Simulation summary

Q: What does r2SCAN give for Nb5Cu2 in I4/mmm?
A: The B_0 is 172 GPa.

Q: What does HSE06 give for an Y atom occupying a La lattice site adjacent to a Sr atom occupying a La lattice site in A-lanthana (remark: the host may rearrange around Sr_La–Y_La(+1); shallow levels aren't counted)?
A: The maximum stable defect charge q is 1 e.